First-principles data

triclinic KSmHP₃O₁₀ in P1̄, temperature: 600 K by r²SCAN → upper cut-off frequency enclosing 50% of the integrated spectral thermal conductivity κ(ω) for 100 nm grains 44 cm-1, upper cut-off frequency enclosing 90% of the integrated spectral thermal conductivity κ(ω) for 100 nm grains 477 cm-1
trigonal Ca₄Bi₂O₉ in P3̄c1, temperature: 600 K by r²SCAN → upper cut-off frequency enclosing 50% of the integrated spectral thermal conductivity κ(ω) for 100 nm grains 55 cm-1, upper cut-off frequency enclosing 90% of the integrated spectral thermal conductivity κ(ω) for 100 nm grains 190 cm-1
tetragonal AgZn₂AlTe₄ in I4̄2m, temperature: 300 K by r2SCAN+rVV10 → upper cut-off frequency enclosing 50% of the integrated spectral thermal conductivity κ(ω) for 100 nm grains 40 cm-1, upper cut-off frequency enclosing 90% of the integrated spectral thermal conductivity κ(ω) for 100 nm grains 95 cm-1
monoclinic MnAl₂Se₂S₂ in C2, temperature: 600 K by r²SCAN → upper cut-off frequency enclosing 50% of the integrated spectral thermal conductivity κ(ω) for 100 nm grains 52 cm-1, upper cut-off frequency enclosing 90% of the integrated spectral thermal conductivity κ(ω) for 100 nm grains 125 cm-1
monoclinic CaAlSiO₄F in C2/c, temperature: 300 K by r²SCAN → upper cut-off frequency enclosing 50% of the integrated spectral thermal conductivity κ(ω) for 100 nm grains 155 cm-1, upper cut-off frequency enclosing 90% of the integrated spectral thermal conductivity κ(ω) for 100 nm grains 428 cm-1
monoclinic Ag₄Ni₃Sb₂O₁₀ in C2/m, temperature: 600 K by r2SCAN+U → upper cut-off frequency enclosing 50% of the integrated spectral thermal conductivity κ(ω) for 100 nm grains 95 cm-1, upper cut-off frequency enclosing 90% of the integrated spectral thermal conductivity κ(ω) for 100 nm grains 227 cm-1
trigonal CaHfWO₆ in P3̄1c, temperature: 600 K by r²SCAN → upper cut-off frequency enclosing 50% of the integrated spectral thermal conductivity κ(ω) for 100 nm grains 77 cm-1, upper cut-off frequency enclosing 90% of the integrated spectral thermal conductivity κ(ω) for 100 nm grains 231 cm-1
orthorhombic Sr₂CaP₂ in Cmc2₁, temperature: 300 K by r2SCAN+rVV10 → upper cut-off frequency enclosing 50% of the integrated spectral thermal conductivity κ(ω) for 100 nm grains 47 cm-1, upper cut-off frequency enclosing 90% of the integrated spectral thermal conductivity κ(ω) for 100 nm grains 172 cm-1